Simulation summary

We ran r²SCAN+rVV10 with HSE06 band edges on a Cd vacancy (V_Cd) in ordered Mg0.25Cd0.25Zn0.5Se (space group I-42m) (remark: further charges may be stable) and found that its free-to-bound emission linewidth at 300 K (electron capture in charge state -1) is 0.39 eV.